Simulation summary

Task: estimate the r2SCAN meta-GGA result for ScRhIrSi2 (space group I-4m2).
Answer: resistivity–mean free path product along the worst axis 18.5 ×10⁻¹⁶ Ω m²

Q: What does r2SCAN meta-GGA give for Fe$_2$MnPt$_5$ (space group Cmmm)?
A: The resistivity–mean free path product along the worst axis is 30.1 ×10⁻¹⁶ Ω m².

Task: estimate the r2SCAN meta-GGA result for cobalt monogermanide (space group P6/mmm).
Answer: resistivity–mean free path product along the worst axis 48.4 ×10⁻¹⁶ Ω m²

Task: estimate the r2SCAN meta-GGA result for Mn2Al (space group Cmcm).
Answer: resistivity–mean free path product along the worst axis 13.6 ×10⁻¹⁶ Ω m² and charge-current spin polarization P$_j$ -38 %

Task: estimate the r2SCAN meta-GGA result for La$_2$Pd$_3$Sn$_4$Zn (space group P$\bar{4}$m2).
Answer: resistivity–mean free path product along the worst axis 30.5 ×10⁻¹⁶ Ω m²

Task: estimate the r2SCAN+rVV10 result for Y6GaTe5 (space group C2/m).
Answer: resistivity–mean free path product along the worst axis 24.9 ×10⁻¹⁶ Ω m²

Q: What does r2SCAN+rVV10 give for Mn3RhTe8 (space group R-3m)?
A: The resistivity–mean free path product along the worst axis is 42.4 ×10⁻¹⁶ Ω m² and the charge-current spin polarization P$_j$ is 44 %.

Task: estimate the r2SCAN meta-GGA result for GeMoV$_6$ (space group Cmmm).
Answer: resistivity–mean free path product along the worst axis 20.7 ×10⁻¹⁶ Ω m²

Task: estimate the r2SCAN meta-GGA result for Sr3Mg2In3 (space group Immm).
Answer: resistivity–mean free path product along the worst axis 41.8 ×10⁻¹⁶ Ω m²

Task: estimate the r2SCAN+rVV10 result for SrCaCu2 (space group R3m).
Answer: resistivity–mean free path product along the worst axis 19.0 ×10⁻¹⁶ Ω m²

Q: What does r2SCAN meta-GGA give for Ca$_3$Cu$_9$Ga$_2$ (space group Immm)?
A: The resistivity–mean free path product along the worst axis is 34.4 ×10⁻¹⁶ Ω m².

Task: estimate the r2SCAN meta-GGA result for AgGa$_{12}$Sc$_3$ (space group P4/mmm).
Answer: resistivity–mean free path product along the worst axis 20.4 ×10⁻¹⁶ Ω m²

Task: estimate the r2SCAN meta-GGA result for Na$_2$PbPd (space group C2/m).
Answer: resistivity–mean free path product along the worst axis 34.8 ×10⁻¹⁶ Ω m²

Task: estimate the r2SCAN meta-GGA result for BaAuIn2Al (space group I4mm).
Answer: resistivity–mean free path product along the worst axis 20.2 ×10⁻¹⁶ Ω m²

Task: estimate the r2SCAN meta-GGA result for AlCoTi (space group P6$_3$/mmc).
Answer: resistivity–mean free path product along the worst axis 93.4 ×10⁻¹⁶ Ω m²

Task: estimate the r2SCAN meta-GGA result for CoNSr (space group P4$_2$/mmc).
Answer: resistivity–mean free path product along the worst axis 828 ×10⁻¹⁶ Ω m²

Q: What does r2SCAN meta-GGA give for Cu$_2$Ga$_2$YZr (space group P$\bar{6}$m2)?
A: The resistivity–mean free path product along the worst axis is 23.7 ×10⁻¹⁶ Ω m² and the charge-current spin polarization P$_j$ is -8 %.

Task: estimate the r2SCAN meta-GGA result for Ca$_2$SnZn$_3$ (space group Fmmm).
Answer: resistivity–mean free path product along the worst axis 29.5 ×10⁻¹⁶ Ω m²

Q: What does r2SCAN meta-GGA give for AlPt$_2$Zr (space group P6$_3$/mmc)?
A: The resistivity–mean free path product along the worst axis is 20.7 ×10⁻¹⁶ Ω m².

Task: estimate the r2SCAN meta-GGA result for Co$_4$MnZn (space group C2/m).
Answer: resistivity–mean free path product along the worst axis 12.0 ×10⁻¹⁶ Ω m² and charge-current spin polarization P$_j$ 82 %

Q: What does r2SCAN meta-GGA give for Al$_3$LaZn$_2$ (space group P6/mmm)?
A: The resistivity–mean free path product along the worst axis is 11.0 ×10⁻¹⁶ Ω m².

Q: What does r2SCAN meta-GGA give for CaGa$_2$In$_4$ (space group Cmmm)?
A: The resistivity–mean free path product along the worst axis is 14.7 ×10⁻¹⁶ Ω m².

Q: What does r2SCAN meta-GGA give for Ga$_2$LaRh$_3$ (space group P6/mmm)?
A: The resistivity–mean free path product along the worst axis is 24.7 ×10⁻¹⁶ Ω m².

Task: estimate the r2SCAN meta-GGA result for Au$_{12}$Ga$_2$In$_5$ (space group C2/m).
Answer: resistivity–mean free path product along the worst axis 22.3 ×10⁻¹⁶ Ω m²

Q: What does r2SCAN meta-GGA give for In$_2$La$_2$Mg (space group P4/mbm)?
A: The resistivity–mean free path product along the worst axis is 37.9 ×10⁻¹⁶ Ω m² and the charge-current spin polarization P$_j$ is -14 %.

Q: What does r2SCAN meta-GGA give for Fe$_5$PtRh$_6$ (space group Cmmm)?
A: The resistivity–mean free path product along the worst axis is 16.0 ×10⁻¹⁶ Ω m² and the charge-current spin polarization P$_j$ is 69 %.

Q: What does r2SCAN meta-GGA give for Al$_2$Sn$_2$Sr (space group P$\bar{3}$m1)?
A: The resistivity–mean free path product along the worst axis is 154 ×10⁻¹⁶ Ω m².

Q: What does r2SCAN meta-GGA give for PtRuY$_4$ (space group C2/c)?
A: The resistivity–mean free path product along the worst axis is 42.7 ×10⁻¹⁶ Ω m².

Q: What does r2SCAN meta-GGA give for GaLa$_2$Ni$_6$Si (space group C2/m)?
A: The resistivity–mean free path product along the worst axis is 21.8 ×10⁻¹⁶ Ω m².

Task: estimate the r2SCAN meta-GGA result for Cr$_2$NiRh$_2$ (space group C2/m).
Answer: resistivity–mean free path product along the worst axis 21.5 ×10⁻¹⁶ Ω m²

Task: estimate the r2SCAN meta-GGA result for CaY2Se3 (space group P-3m1).
Answer: resistivity–mean free path product along the worst axis 125 ×10⁻¹⁶ Ω m²

Q: What does r2SCAN meta-GGA give for Sr3Ir4Zn2 (space group C2/m)?
A: The resistivity–mean free path product along the worst axis is 64.2 ×10⁻¹⁶ Ω m².